[r2SCAN meta-GGA] La₇V₈O₂₄ (P1): unit cell volume (Z = 1) = 466.0 Å³
[r2SCAN meta-GGA] AgScInAl (Pmmm): volume of the conventional unit cell = 77.31 Å³, number of formula units Z = 1, volume per atom = 19.33 Å³